Compound & Space group & Theory & Remark & Result \\
\hline
Ir$_4$As$_4$TeSe$_3$ & #146 & HSE06 & - & unit cell volume (hexagonal axes) 648.6 Å³; number of formula units Z 3 \\
ZnSnTe$_2$ & #156 & LDA & - & conventional cell volume (Z = 2) 246.2 Å³ \\
TiHf$_2$O$_6$ & #60 & r²SCAN & - & unit cell volume 411.8 Å³; number of atoms in the cell 36; volume per atom 11.44 Å³ \\
SnPdCuAg & #216 & WC & - & conventional cell volume 256.9 Å³; number of atoms in the cell 16 \\
Cu$_5$Mg$_3$ & #21 & PET-MAD-S 1.6 (machine-learned potential) & - & cell volume 224.0 Å³; number of formula units Z 2 \\
Cr$_7$Mn & #139 & PBEsol & doubtful & conventional cell volume 177.6 Å³; number of atoms in the cell 16 \\
Ti$_2$WNbO$_8$ & #10 & PBEsol & - & cell volume 130.5 Å³; number of atoms in the cell 12; volume per atom 10.87 Å³ \\
Ni$_2$AlBe & #225 & PBE & - & unit cell volume (16 atoms) 170.5 Å³ \\
ZnAl$_2$Mo$_3$V$_6$ & #71 & r²SCAN & - & unit cell volume 337.4 Å³; number of atoms in the cell 24; volume per atom 14.06 Å³ \\
SnPb$_2$Si$_3$C$_6$ & #1 & HSE06 & - & conventional cell volume 165.1 Å³; number of formula units Z 1 \\
Co$_{14}$Sr$_{21}$O$_{43}$ & #12 & r²SCAN & - & unit cell volume 2090 Å³; number of atoms in the cell 156 \\
RhAs$_2$ & #14 & r²SCAN & - & volume of the unit cell (12 atoms) 209.6 Å³; volume per atom 17.47 Å³ \\